r²SCAN+D4 predicts that boehmite (aluminium oxide hydroxide) [Cmc21] has a unit-cell volume (16 atoms) of 126.6 Å³. r²SCAN+U gives monoclinic FeTiRuO6 [P21] a cell volume V (18 atoms) of 190.1 Å³ and a volume per atom of 10.56 Å³.